Computed values

crystal, space group, system, method, remark, result, observed
SrCu₂Ga₅, "Immm, #71", -, r²SCAN, -, mean Bader charge (Sr) 1.37 e; mean Bader charge (Cu) -0.49 e; mean Bader charge (Ga) -0.08 e, -
Nb₂V₃As₂, "C2/m, #12", -, r²SCAN, -, plasma frequency 3.02 eV; rms Fermi velocity 3.02 ×10⁵ m/s; resistivity times mean free path 17.7 ×10⁻¹⁶ Ω m²; lowest plasma frequency 2.79 eV; highest plasma frequency 3.36 eV; resistivity times mean free path along best axis 14.0 ×10⁻¹⁶ Ω m², -
Sc6Te3SeS2, C2/m, -, r²SCAN, -, unscreened plasma energy of free electrons 2.34 eV; least unscreened plasma energy over polarisations 1.05 eV; lowest plasmon 17.85 eV; plasmonic quality −ε1/ε2 at 633 nm 0.01; sunlight absorbed by an opaque piece 54 %; daylight through a 10 nm film 46 %, -
Cr4C3O, Cmmm, -, SevenNet-0 (machine-learned potential), doubtful: it relaxed to a cell whose proportions differ from the given one's by over 8%; without LO-TO splitting, highest zone-center phonon frequency 840 cm-1, -
WCrMn, "Imma, #74", -, r²SCAN, "With all its spins parallel, the crystal lies 4.6 meV per spin above this order in r2SCAN, which is far less than in the model. So its spins don't follow the model, and none of these values can be relied on", Curie Weiss temperature 217 K, -
TiNbWAl₅, "P4/mmm, #123", "gallium substituting for aluminum (next to 6 Al, 2 Nb, 2 Ti and 2 W), 1 in 20", r2SCAN+SOC, -, density of states within about 0.4 eV of the Fermi level 0.502 states/eV per atom, -
Ca6Bi2AsP, P21/c, P vacancy, r2SCAN+rVV10 with HSE06 band edges, -, emission width at 300 K (electron capture at charge +2) 0.31 eV, -
AgCd₂GaS₄, "Pmn2₁, #31", silver vacancy, DD-RSH-CAM, further charges may be stable, transition level above valence band (+1/-1) 0.65 eV; transition level below conduction band (+1/-1) 2.17 eV, -
C8H10FeO4, P-1, -, r2SCAN+rVV10, -, field gradient Vzz (Fe) 9.32 ×10²¹ V/m²; field gradient's asymmetry (Fe) 0.58, -
TiRh₄Zn₂Ge, "P4/mmm, #123", -, r²SCAN, -, density of states within about 0.4 eV of the Fermi level 0.317 states/eV per atom, -
Sc₄Pd₅Zn, "P4/mmm, #123", -, r²SCAN, -, volume 17.1 Å³/atom, -
GdIn, Pmmm, -, r²SCAN, -, bulk modulus 58 GPa, -
AuIn₃As₂Te₂, "P-4m2, #115", at 2 GPa, r²SCAN, -, lowest optical phonon at the zone centre (negative if imaginary) 11.53 cm⁻¹, -
chalcopyrite AgGaTe₂, -, -, r²SCAN, -, density 5.85 g/cm³; energy above competing phases -40 meV/atom; cohesive energy 2.90 eV/atom, "density = 6.05 g/cm³ (chalcopyrite, X-ray), cohesive energy = 2.81 eV per atom (heat of atomization)"
CoGe, "Pnma, #62", at 300 K, r²SCAN, -, frequency below which heat is carried in 100 nm grains (50%) 120 cm-1; frequency below which heat is carried in 100 nm grains (90%) 226 cm-1, -
TaAs₂, "C2/m, #12", CB electrons, r2SCAN + spin-orbit coupling, "The undoped crystal's own electrons and holes change the coefficient by 10 μV/K or more up to 10²⁰ per cm³ at 300 K, up to 10²⁰ at 600 K and up to 10²⁰ at 900 K, and the second set's often at heavier doping and lower temperature too. Those values, of which some even have their sign reversed, hang on the overlap, and on giving electrons and holes the same relaxation time. r2SCAN can close a real gap. HSE06 gives these bands no gap", highest power factor over relaxation time (300 K) 8.0 ×10¹⁰ W/(m K² s); highest power factor over relaxation time (600 K) 23 ×10¹⁰ W/(m K² s); highest power factor over relaxation time (900 K) 35 ×10¹⁰ W/(m K² s), -